Simulation summary

| Formula | Space group | Case | Functional | Remark | Result |
|---|---|---|---|---|---|
| Ca₂LaRu | Cmcm, no. 63 | - | r²SCAN+rVV10 | - | states at the Fermi level per eV per atom of its element (Ca 3d) 0.45; states at the Fermi level per eV per atom of its element (La 5d) 0.65; states at the Fermi level per eV per atom of its element (La 4f) 0.051; states at the Fermi level per eV per atom of its element (Ru 4d) 0.39 |
| Au₂Ag₂Ga | C2/c, no. 15 | - | hybrid DFT (HSE06) | - | energy of formation -0.09 eV/atom |
| B1 PbSe | - | ε_biax = -0.5% in the (110) plane | vdW-DF-cx | - | energy relative to the unstrained cell 0.431 meV/atom; mean in-plane stress, positive in tension -0.483 GPa |
| ZrRu₃Al₂ | P4/mmm, no. 123 | - | DFT (r2SCAN) | metallic, and in good metals electrons carry most of the heat | bulk over shear modulus 2.15; longitudinal sound speed 6.28 km/s; transverse sound speed 3.37 km/s; mean sound speed 3.76 km/s; Debye temperature 457 K; minimum lattice thermal conductivity 1.2 W/(m K) |
| Ti2GaN | R-3m | - | DFT (r2SCAN) | - | volume 12.9 Å³/atom |
| Sr₂CaO₃ | Fddd, no. 70 | T = 300 K | DFT (r2SCAN) | - | lattice thermal conductivity (a) 6.3 W/(m K); lattice thermal conductivity (b) 6.7 W/(m K); lattice thermal conductivity (c) 5.7 W/(m K) |
| Ag₅Ga | C2/m, no. 12 | - | DFT (r2SCAN) | - | elastic constant (C46) -15.0 GPa |
| CrFeIr₂ | Pmmm, no. 47 | +3% (001) biaxial strain, out-of-plane dimension fixed | DFT-LDA | - | orbital moment of the most magnetic element 0.091 μB; energy relative to the unstrained cell 49.62 meV/atom; mean in-plane stress, positive in tension 19.95 GPa |
| Be₂CuInTe₄ | I4̄2m, no. 121 | - | DFT (r2SCAN) | - | elastic Debye temperature 254.9 K |
| NaAgMoCl6 | P-31c | - | hybrid DFT (HSE06) | - | calculated least direct gap 1.31 eV |
| PbMgSe₂ | Amm2, no. 38 | - | r²SCANh | - | calculated smallest direct gap 1.677 eV |
| Ag2Ga | P-62m | (10-10) surface, ending in Ag over Ga, Ag and Ag2Ga | DFT (r2SCAN) | - | work function 4.45 eV |
| Sn₃S₂Se₄ | P3̄m1, no. 164 | keeping the Zr₃S₂Se₄ lattice | DFT-LDA | - | lowest optical phonon at the zone centre (negative if imaginary) 22.25 cm⁻¹ |
| AlTaW₂O₈ | P2/c, no. 13 | - | r²SCAN+U | - | electrons per atom (filled shells, Al 3p) 0.6; band centre from the valence band top (filled shells, Al 3p) -5.78 eV; electrons per atom (filled shells, Ta 5d) 2.3; band centre from the valence band top (filled shells, Ta 5d) -5.73 eV; electrons per atom (filled shells, W 5d) 3.5; band centre from the valence band top (filled shells, W 5d) -3.75 eV |
| Ba₂ZnZrTe₅ | Cmc2₁, no. 36 | - | r²SCAN+rVV10 | - | electron density of states mass 1.0 m_e; effective density of conduction states at 300 K 2.6e+19 per cm³; distance to the next conduction band 0.08 eV; hole mass 0.86 m_e; hole density of states mass 1.3 m_e; effective density of valence states at 300 K 3.6e+19 per cm³ |
| ordered MgSe₀.₂S₀.₈ | I4/mmm, no. 139 | sulfur-on-selenium antisite defect | r²SCAN with HSE06 band edges | Its formation energy is below zero at every Fermi level, so either the crystal takes up this defect in bulk, or a competing phase that would limit it isn't listed | transition level above valence band (+1/0) 0.09 eV; transition level below conduction band (+1/0) 3.43 eV |
| cubic SrTiO₃ | Pm3̄m, no. 221 | +4.5% [001]/[110] shear strain | DFT (PBEsol) | doubtful: two programs disagree under PBEsol | reflectance at 589 nm 24.09 %; extinction coefficient at 193 nm 0.748 |
| Lu2MgGe2 | P4/mbm | electrons | r²SCAN with spin–orbit coupling | The undoped crystal's own electrons and holes change the coefficient by 10 μV/K or more up to 10²¹ per cm³ at 300 K, up to 10²¹ at 600 K and up to 10²¹ at 900 K, and the second set's often at heavier doping and lower temperature too. Those values, of which some even have their sign reversed, hang on the overlap, and on giving electrons and holes the same relaxation time. r2SCAN can close a real gap. HSE06 gives these bands no gap | Seebeck coefficient at 900 K (doping 1e+18 per cm³) 7 μV/K; Seebeck coefficient at 900 K (doping 1e+19 per cm³) 7 μV/K; Seebeck coefficient at 900 K (doping 1e+20 per cm³) 7 μV/K; Seebeck coefficient at 900 K (doping 1e+21 per cm³) 7 μV/K |
| amorphous Ta54Zr46 oxide | - | - | r²SCAN+rVV10 | a learned potential made the glass | harmonic heat capacity (100 K) 0.141 J/(g K); harmonic heat capacity (150 K) 0.214 J/(g K); harmonic heat capacity (200 K) 0.271 J/(g K); harmonic heat capacity (250 K) 0.313 J/(g K); harmonic heat capacity (300 K) 0.345 J/(g K); harmonic heat capacity (400 K) 0.386 J/(g K) |
| Y₂Al | Cmcm, no. 63 | - | DFT (r2SCAN) | - | mean Bader basin volume (Y) 21.6 Å³; mean Bader basin volume (Al) 34.5 Å³ |
| C10H10N4O | Cc | - | r²SCAN+rVV10 | - | calculated least direct gap 2.07 eV |
| CaSnF₆ | P312, no. 149 | P = 4 GPa | G0W0+BSE | - | binding energy of the lowest direct exciton 2.509 eV; energy of the lowest bright exciton 7.637 eV; refractive index at 589 nm with excitons 1.482 |
| LiMnFeF6 | P321 | - | r²SCAN+U | - | site moments (Mn) 4.21 μB |
| Cd₅SnS₅Te | P3m1, no. 156 | - | DFT (r2SCAN) | - | shear modulus (Hill average) 12.72 GPa; Young's modulus (Hill average) 36.00 GPa; elastic constant C11 96.49 GPa; elastic constant C12 60.38 GPa; elastic constant C13 47.90 GPa |
| NiCo₃O₈ | C2/m, no. 12 | - | r²SCAN+U | - | hole mass (at 6° from the normal to the bc plane) 3.9 m_e; hole mass (along b) 8.5 m_e; hole mass (at 6° from c) 10 m_e |
| BaSrNb2O6 | Fm-3m | - | PBEsol+DMFT | - | largest lasting moment of a d shell in the paramagnet 0.178 μB; largest instantaneous moment of a d shell 1.490 μB; mass enhancement of the quasiparticles 1.227 |
| Na₄GaI₅ | C2/m, no. 12 | - | OFR2 | - | energy of formation -1.28 eV/atom |
| LaNi2Al3 | Cmcm | (110) surface, ending in La over 2 Ni | DFT (r2SCAN) | - | work function 2.28 eV |
| BaSb₃ | P2₁/c, no. 14 | - | DFT (r2SCAN) | - | volume 37.4 Å³/atom |
| Ag3NbS4 | P-43m | W on Nb's site | r²SCAN+rVV10 with HSE06 band edges | - | zero phonon line (hole capture at charge 0) 1.28 eV; relaxation energy (hole capture at charge 0) 0.08 eV; emission peak if radiative (hole capture at charge 0) 1.20 eV; emission width at 300 K (hole capture at charge 0) 0.15 eV |
| AgInSe₂ | Pna2₁, no. 33 | conduction electrons | HSE06 with spin–orbit coupling | - | Seebeck coefficient at 900 K (doping 1e+18 per cm³) -355 μV/K; Seebeck coefficient at 900 K (doping 1e+19 per cm³) -174 μV/K; Seebeck coefficient at 900 K (doping 1e+20 per cm³) -61 μV/K |
| HfGa₃/AlGaN₂(0001̄) Schottky contact | - | - | DFT (r2SCAN) | - | interface energy 0.46 J/m² |